{"formula": "MgAl₂", "sg": "I4₁/amd, no. 141", "case": "(101)-oriented surface, outermost layer Al, subsurface Al, Al and Mg", "xc": "r²SCAN", "outer atoms move out from slab middle (Al) [Å]": -0.12}
{"formula": "KAsF6", "sg": "R-3m", "xc": "HSE", "calculated band gap [eV]": 7.96}
{"formula": "Ti₄Cu₂N", "sg": "Fd-3m, no. 227", "xc": "r²SCAN", "formation energy [eV/atom]": -0.72}
{"formula": "La₂Ni₄AgAs₃", "sg": "P-4m2, no. 115", "xc": "r²SCAN", "mean interband ε2 from 800 to 2500 nm": 26}
{"formula": "KCrV2O7", "sg": "P2/c", "xc": "r²SCAN + SOC", "spin magnetisation [T]": 0.26}
{"formula": "C16H38Br2N2O2", "sg": "P-1", "xc": "r²SCAN+rVV10", "elastic constant (C44) [GPa]": 4.2, "elastic constant (C55) [GPa]": 9.8, "elastic constant (C66) [GPa]": 9.2, "elastic constant (C14) [GPa]": 2.9, "elastic constant (C15) [GPa]": 4.3, "elastic constant (C16) [GPa]": 5.1}
{"formula": "Tb₃Si₂S₈I", "sg": "C2/c, no. 15", "xc": "r²SCAN", "remark": "4f levels left out", "energy above hull [meV/atom]": 13, "density [g/cm³]": 4.80, "formation energy with spin-orbit coupling [eV/atom]": -1.628, "experiment": "density 4.858 g/cm³ (single crystal, calculated from X-ray cell)"}
{"formula": "non-crystalline (Ta₂O₅)₀.₄₀₈(ZrO₂)₀.₅₉₂", "xc": "r²SCAN+rVV10", "remark": "a learned potential made the glass; this method failed its lab check; its conductivities tend to be low", "Allen-Feldman thermal conductivity at 300 K [W/(m K)]": 0.819, "thermal diffusivity at 300 K [mm²/s]": 0.347}
{"formula": "RbKZnPb", "sg": "Amm2", "xc": "r²SCAN", "distance to the next valence band [eV]": 0.50}
{"formula": "Ag₂SnSe₃", "sg": "Fdd2, no. 43", "case": "Cd_Ag defect (site 1 of 3), site fraction 1/8", "xc": "HSE", "remark": "doubtful: it includes the strain energy of another functional's geometry", "substitution energy [eV]": -0.27}
{"formula": "Y₃Ir₂Zn", "sg": "P4/mmm, no. 123", "case": "193Ir nuclear gamma resonance (NGR) spectrum", "xc": "r²SCAN", "isomer shift against Ir metal (Ir) [mm/s]": 1.52}
{"formula": "SrMgAu₂Ga₂", "sg": "P-3m1, no. 164", "xc": "r²SCAN", "volume [Å³/atom]": 21.4}